Computed values

Compound, Space group, System, Functional, Remark, Result
rhombohedral Al₈TaSc₃, R3m, -, r²SCAN, -, elastic constant (C11) 233 GPa; elastic constant (C12) 46.7 GPa; elastic constant (C13) 51.6 GPa; elastic constant (C33) 223 GPa; elastic constant (C44) 97.6 GPa; elastic constant (C14) 5.7 GPa
orthorhombic ZnBa₃, Cmcm, -, r2SCAN+rVV10, -, resistivity times mean free path along worst axis 74.1 ×10⁻¹⁶ Ω m²; spin polarisation of current 7 %
orthorhombic HgMg₂S₃, Fdd2, electrons, HSE06 with spin–orbit coupling, -, Seebeck coefficient at 900 K (doping 1e+18 per cm³) -466 μV/K; Seebeck coefficient at 900 K (doping 1e+19 per cm³) -272 μV/K; Seebeck coefficient at 900 K (doping 1e+20 per cm³) -108 μV/K
monoclinic Sc₂SrF₈, C2/m, Li_Sr defect, HSE, further charges may be stable, transition level above valence band (0/-1) 1.22 eV; transition level below conduction band (0/-1) 6.88 eV